First-principles data

Compound & Space group & Method & Unit-cell volume [Å³] & Number of formula units Z \\
\hline
Ti2CoIr9 & No. 123 & DFT-r2SCAN & 168.6 & 1 \\